formula  space group  case  functional  remark  result
A15 Nb3Os  -  -  DFT (r2SCAN)  -  average partial charge on niobium by Bader partitioning 0.73 e; average partial charge on osmium by Bader partitioning -2.18 e
LaPdAuSn  P-6m2  -  DFT (r2SCAN)  -  g(EF) 0.51 per eV per atom
HfTi4Al  Cmmm  -  DFT (r2SCAN)  -  elastic stiffness constant C11 121 GPa; elastic stiffness constant C12 86.4 GPa; elastic stiffness constant C13 77.8 GPa; elastic stiffness constant C22 143 GPa; elastic stiffness constant C23 91.8 GPa; elastic stiffness constant C33 137 GPa
NaLi2Cu2O4  C2/m  -  DFT (r2SCAN)  -  maximum spin moment within an atomic sphere 0.61 μ_B
Y6ZnSe2S3  C2/m  -  DFT (r2SCAN)  -  plasma energy ħω_p 3.20 eV; root-mean-square Fermi velocity 5.12 ×10⁵ m/s; product of resistivity and mean free path 25.4 ×10⁻¹⁶ Ω m²; minimum plasma frequency 3.18 eV; maximum Drude plasma frequency 3.23 eV; ρλ along the most favorable axis 24.9 ×10⁻¹⁶ Ω m²
LiGaCr4Se8  F-43m  -  hybrid DFT (HSE06)  -  theoretical min. direct gap 0.88 eV
anatase (TiO2)  -  substitutional beryllium on the titanium site (Be_Ti), growth conditions most conducive to defect formation  r2SCAN with HSE06 band edges  further charges may be stable  formation energy (EF = Eg/2) 3.13 eV
CaMg2Cu2  I4/mmm  neutral native copper interstitial (Cu_i), vs. pure elements, 25 atoms/cell  hybrid DFT (HSE06)  doubtful: it includes the strain energy of another functional's geometry  defect formation energy 1.08 eV
Ti2ZnIn  P4/mmm  -  DFT (r2SCAN)  -  elastic stiffness constant C11 154 GPa; elastic stiffness constant C12 96.4 GPa; elastic stiffness constant C13 65.2 GPa; elastic stiffness constant C33 185 GPa; elastic stiffness constant C44 91.9 GPa; elastic stiffness constant C66 88.9 GPa
tetragonal ZnSnP2(110)/tetragonal CuAlSe2(110)  -  -  r2SCAN+rVV10 with dielectric-dependent hybrid r2SCAN band edges  not checked against measurements  VBO (ZnSnP2 relative to CuAlSe2) 0.36 eV; CBO (ZnSnP2 relative to CuAlSe2) -0.42 eV
Cr2VO6  Pbcn  -  r2SCAN+U  -  average Bader volume of Cr 7.2 Å^3; average Bader volume of V 6.2 Å^3; average Bader volume of O 10.9 Å^3
ordered Ta0.25Nb0.75Se2  R-3m  -  hybrid DFT (HSE06)  -  theoretical bandgap 0.00 eV
HfSnS2Se2  P-3m1  (0001)-plane biaxial strain: -0.5%  rSCAN  -  theoretical lowest direct bandgap 1.398 eV
Cr2C  Pnnm  -  DFT (r2SCAN)  only rough, in a semimetal  middle principal plasma frequency normalised by the highest 0.85
RhSb3S8  R-3m  at 600 K  r2SCAN+rVV10  -  frequency at 50% cumulative lattice thermal conductivity for 100 nm grains 56 1/cm; frequency at 90% cumulative lattice thermal conductivity for 100 nm grains 131 1/cm
V2Rh5Ga2Al  R-3m  double counting: fixed, bands: r2scan, kelvin: 600  r2SCAN+DMFT at 600 K with a fixed double counting, paramagnetic  -  PM-state E_gap (DMFT) 0.0 eV; maximum single-axis long-lived local moment of the paramagnetic phase from DMFT 0.94 μ_B; maximum root-mean-square z component of the instantaneous local moment in DMFT 1.94 μ_B
Cs2RbAu3Bi2  R-3m  -  r2SCAN+rVV10  -  me* in the ab plane 0.32 m₀; electron effective mass along the c axis 1.2 m₀
spinel ZnIn2O4  Fd-3m  native oxygen interstitial (O_i)  hybrid DFT (HSE06)  -  donor level (+1/0) above Ev 1.33 eV; donor level (+1/0) below Ec 1.62 eV
Pd5Cu  Cmmm  -  DFT (r2SCAN)  -  elastic stiffness constant C44 77.3 GPa; elastic stiffness constant C55 83.3 GPa; elastic stiffness constant C66 76.9 GPa
CrVO3  P1  -  r2SCAN+U  -  energy offset ΔE to the next same-spin valence band 0.05 eV
Sc4AgGaAl2  R-3m  -  DFT (r2SCAN)  -  Sc 3d PDOS at EF (states/eV/Sc atom) 1.06; Ag 4d PDOS at EF (states/eV/Ag atom) 0.20; Ga 4s PDOS at EF (states/eV/Ga atom) 0.020; Ga 4p PDOS at EF (states/eV/Ga atom) 0.28; Al 3p PDOS at EF (states/eV/Al atom) 0.27
Zr3SnO8 (001)  P1  -  DFT (r2SCAN)  -  E_surf 1.37 J/m²
double perovskite CaMnTi2O6  P42mc  -  r2SCAN+U  -  shear modulus μ 104 GPa; Young's modulus E 262 GPa; negative ratio of transverse to axial strain 0.27; D_calc 4.41 g/cm³; inverse volume compressibility 184 GPa; universal anisotropy 0.09
LiH3As2O7  C2/m  -  DFT (r2SCAN)  -  frequency ω of the strongest infrared-active mode 2722 1/cm; maximum IR mode intensity 4448 km/mol; total IR intensity 12839 km/mol; highest polar longitudinal optical phonon frequency 3580 1/cm